According to r²SCAN, WB₂ [C2/m] has a cell volume of 109.8 Å³ and a number of atoms in the cell of 12. According to r²SCAN, Sn₄Si₇C [P3m1] has a unit cell volume of 278.8 Å³ and a number of formula units Z of 1. At the r²SCAN level, MoSi2-type Hf2Cu [I4/mmm] shows a cell volume V of 111.2 Å³ and a number of atoms in the cell of 6. According to WC, Ga₂SeSTe [Cc] has a conventional cell volume (Z = 4) of 535.6 Å³. According to MACE-MPA-0 (machine-learned potential), Ni7Zn [Fm-3m] has a cell volume V of 356.7 Å³ and a number of atoms in the cell of 32. According to r²SCAN, NaOsO3 [Pnma] has a unit-cell volume of 216.0 Å³ and a number of atoms in the cell of 20. At the r²SCAN level, Nb₆Si₂CN₃ [Amm2] shows a unit-cell volume (24 atoms) of 314.0 Å³. According to Stillinger-Weber (force field), Hg3S2Te [P63mc] has a unit cell volume of 331.1 Å³ and a number of formula units Z of 2. According to r²SCAN, K₂GeO₂S [C2/m] has a cell volume (24 atoms) of 517.2 Å³. At the GGA-PBE level, InAl₅ [C2/m] shows a volume of the unit cell of 220.4 Å³ and a number of atoms in the cell of 12. According to GGA-PBEsol, NiAlF₅ [C2/m] has a cell volume V (Z = 2) of 158.1 Å³. At the r²SCAN level, Os3IrB4 [P-6m2] shows a cell volume of 83.20 Å³ and a number of atoms in the cell of 8. At the PET-OMAD-S (machine-learned potential) level, B₃PAsSb [Imm2] shows a unit cell volume of 169.9 Å³, a number of atoms in the cell of 12 and a volume per atom of 14.16 Å³. At the GGA-PBEsol level, CGeSi4 [Imm2] shows a volume of the unit cell (12 atoms) of 199.8 Å³. According to r²SCAN, MgZn₃S₂Te₂ [Pmm2] has a cell volume of 197.7 Å³ and a number of formula units Z of 1. At the r2SCAN+rVV10 level, Ni₂Sb₂Se₅ [Cmc2₁] shows a volume of the unit cell of 776.5 Å³ and a number of formula units Z of 4. At the r²SCAN level, K₂Ti(BO₃)₂ [R-3m] shows a unit cell volume (hexagonal axes) of 389.7 Å³ and a number of formula units Z of 3. At the r2SCAN-L level, AgAlTe₂ [I-42d] shows a conventional cell volume (16 atoms) of 494.1 Å³. At the MACE-MPA-0 (machine-learned potential) level, TaW3N4 [C2] shows a volume of the conventional unit cell (Z = 2) of 165.0 Å³. At the vdW-DF-cx level, HfSiSe [P4/nmm] shows a unit cell volume (6 atoms) of 108.7 Å³. At the r2SCAN+rVV10 level, AgIn5Se8 [P-42m] shows a volume of the conventional unit cell (Z = 1) of 395.5 Å³ and a volume per atom of 28.25 Å³. According to r²SCAN, Ba₃SrZn₈ [P3m1] has a unit cell volume of 292.2 Å³ and a number of formula units Z of 1. At the GGA-PBEsol level, MgGeSbAs [P1] shows a conventional cell volume of 444.2 Å³ and a number of atoms in the cell of 16. At the r²SCAN level, OsMnCoSi [F-43m] shows a volume of the conventional unit cell (16 atoms) of 193.7 Å³. At the r²SCAN level, Na₃AgO [Pm-3m] shows a unit cell volume (Z = 1) of 96.90 Å³ and a volume per atom of 19.38 Å³. According to GGA-PBEsol, CaPtGa₆ [P4/mmm] has a unit cell volume (Z = 1) of 149.0 Å³ and a volume per atom of 18.63 Å³. According to r²SCAN, MnGaF5 [C2/c] has a unit-cell volume (28 atoms) of 355.6 Å³ and a volume per atom of 12.70 Å³. According to HSE, CrCoPt₂ [P4/mmm] (remark: doubtful) has a unit cell volume of 57.77 Å³, a number of atoms in the cell of 4 and a volume per atom of 14.44 Å³. At the HSE level, Ta5Mn4Fe [P4/mmm] shows a cell volume V (10 atoms) of 142.3 Å³. According to HSE, LuScHf2Ge8 [Cm] has a volume of the conventional unit cell (Z = 2) of 442.9 Å³. At the HSEsol level, Rb8Na16Sb7PSe32 [I-42m] shows a cell volume of 3983 Å³ and a number of atoms in the cell of 128. At the GGA-PBEsol level, Mn₂CdSi [P4/mmm] shows a volume of the unit cell of 53.47 Å³ and a number of atoms in the cell of 4.